DFT results

* HfNiGa [P-62m]: r2SCAN volume of the conventional unit cell (9 atoms) 136.4 Å³, volume per atom 15.16 Å³
* VTa₂O₇ [C2/c, #15]: r²SCAN+U+rVV10 cell volume V 444.8 Å³, number of formula units Z 4
* RuHfB₂ [Pnma, #62]: r2SCAN unit-cell volume (Z = 4) 179.8 Å³, volume per atom 11.24 Å³
* ZnPd₆Hf [P4/mmm, #123]: HISS unit cell volume 122.2 Å³, number of atoms in the cell 8
* Ge7S2Se5 [R-3m]: PBEsol unit-cell volume (hexagonal axes, Z = 3) 906.3 Å³
* Na2MgSnS4 [I-42m]: BLYP+D3 cell volume 372.9 Å³, number of atoms in the cell 16
* ZnAu₇ [Fm3̄m, #225]: PBEsol cell volume 533.7 Å³, number of formula units Z 4
* CdAg₂Cl₄ [C2/m, #12]: PBEsol volume of the conventional unit cell 330.6 Å³, number of formula units Z 2
* Sn5Si3 [Amm2]: r2SCAN cell volume V (16 atoms) 464.4 Å³
* Ba₂CN₂Br₂ [C2/m, #12]: rev-vdW-DF2 unit cell volume (Z = 2) 368.6 Å³, volume per atom 26.33 Å³
* Hf2SnO6 [P42/mnm]: HSE06 unit cell volume (18 atoms) 223.6 Å³
* BaAl2ZrO6 [R32]: rigid-ion Morse (force field) unit cell volume (hexagonal axes) 327.8 Å³, number of atoms in the cell 30, volume per atom 10.93 Å³
* Ni [Fm-3m]: SevenNet-0 (machine-learned potential) volume of the conventional unit cell (4 atoms) 43.05 Å³, volume per atom 10.76 Å³
* IrRu₄W [Amm2, #38]: revTPSS unit cell volume (Z = 2) 165.3 Å³
* Ag₂RbCsSSe [Amm2, #38]: r2SCAN unit cell volume 444.7 Å³, number of formula units Z 2, volume per atom 37.05 Å³
* β-germanium nitride [P6₃/m, #176]: CHGNet 0.3.0+D3(BJ) (machine-learned potential) cell volume V (14 atoms) 174.8 Å³
* NiPt₃ [I4/mmm, #139]: PBEsol unit cell volume (8 atoms) 111.9 Å³, volume per atom 13.99 Å³
* Mo₂Ni₅TeO₁₄ [R3, #146]: r²SCAN+U+rVV10 conventional cell volume (hexagonal axes) 778.1 Å³, number of formula units Z 3
* C₁₄H₁₃PS [P2₁, #4]: r²SCAN+rVV10 unit cell volume 587.5 Å³, number of atoms in the cell 58
* sodium beryllate [Fmmm, #69]: r2SCAN cell volume V 852.8 Å³, number of atoms in the cell 80
* Al₂Ga₃As₂Sb₃ [Cm, #8]: PBEsol unit-cell volume 525.9 Å³, number of formula units Z 2, volume per atom 26.29 Å³
* zirconium monophosphide [Fm3̄m, #225]: PET-MAD-S 1.6 (machine-learned potential) unit cell volume (8 atoms) 148.8 Å³, volume per atom 18.59 Å³
* V5HfCN5 [P3m1]: GFN1-xTB (tight binding) cell volume (Z = 1) 105.2 Å³
* Ta [Pm-3n]: PET-OMat-S (machine-learned potential) unit cell volume 148.8 Å³, number of atoms in the cell 8